DFT results

crystal & symmetry & functional & remark & barrier to splitting adsorbed H2O in r2SCAN [eV] & transition-state energy for splitting H2O in r2SCAN [eV] \\
\hline
Hf11N12 (001) surface & P-1 & DFT-r2SCAN & on (001), O next to Hf, H to Hf and N & 0.12 & -0.595 \\